{"compound": "CuCmO2", "space_group": "R-3m, rhombohedral", "system": "temperature: 300, grain: 50", "method": "r2SCAN+U", "share of the heat-carrying phonons' scattering that is by four-phonon collisions at 300 K by the Boltzmann equation in r2SCAN+U [%]": 17.4, "free path beyond which half of the heat is carried at 300 K by the Boltzmann equation in r2SCAN+U [nm]": 11.9, "share of the lattice thermal conductivity in r2SCAN+U at 300 K that is left in grains of 50 nm [%]": 69}